V2Co3Ga2 (space group #166) by r2SCAN => field gradient Vzz (V) 6.20 ×10²¹ V/m², field gradient's asymmetry (V) 0.00, quadrupole coupling size (V) 7.79 MHz, highest NQR line (V) 1.67 MHz, field gradient Vzz (Ga) -3.80 ×10²¹ V/m², field gradient's asymmetry (Ga) 0.00